Calculations on MoMnFeZn in F-43m (-4.5% biaxial strain in the (001) plane, other dimensions held) with PBEsol+DMFT yield an electronic heat capacity coefficient γ of 22.720 mJ/(mol K²).
Calculations on V2Mn3Al in P4/mmm with PBEsol+DMFT yield an electronic heat capacity coefficient γ of 42.732 mJ/(mol K²).
Calculations on PtSc6O12 in R-3 with r2SCAN yield an isochoric heat capacity (50 K) of 40 J/(mol K), an isochoric heat capacity (100 K) of 127 J/(mol K), an isochoric heat capacity (200 K) of 281 J/(mol K), an isochoric heat capacity (298 K) of 361 J/(mol K), an isochoric heat capacity (600 K) of 441 J/(mol K) and an isochoric heat capacity (1000 K) of 462 J/(mol K).
Calculations on Mg2Ni3In in R-3m with PBEsol+DMFT yield an electronic heat capacity coefficient γ of 10.848 mJ/(mol K²).